{"compound": "Hf-Mo compound HfMo₅", "space_group": "P4/mmm", "method": "HSE06 hybrid DFT", "conventional cell volume [Å³]": 97.52, "number of formula units Z": 1}
{"compound": "TaW5Mo2", "space_group": "Pm", "method": "DFT (PBEsol)", "conventional cell volume [Å³]": 126.4, "number of formula units Z": 1}
{"compound": "SnPbS₂ (tin lead sulfide)", "space_group": "P4/mmm", "method": "r2SCAN meta-GGA", "unit cell volume (Z = 1) [Å³]": 102.7}
{"compound": "tetragonal Fe2B", "space_group": "I4/mcm", "method": "vdW-DF-cx", "conventional cell volume [Å³]": 104.9, "number of formula units Z": 4}
{"compound": "AlTeBr", "space_group": "Pnnm", "method": "r²SCAN+rVV10", "unit-cell volume (12 atoms) [Å³]": 381.0, "volume per atom [Å³]": 31.75}
{"compound": "Ru-Ag-Ni compound Ru₂AgNi₃", "space_group": "Pm", "method": "PET-OMat-S (machine-learned potential)", "unit-cell volume (Z = 1) [Å³]": 78.60}
{"compound": "Rb₂SeI₆", "space_group": "Fm3̄m", "method": "HSE06 hybrid DFT", "unit cell volume [Å³]": 1545, "number of atoms in the cell": 36}
{"compound": "AlGa₄Sb₂As₃", "space_group": "Cm", "method": "MACE-MPA-0 (machine-learned potential)", "volume of the unit cell [Å³]": 518.2, "number of formula units Z": 2, "volume per atom [Å³]": 25.91}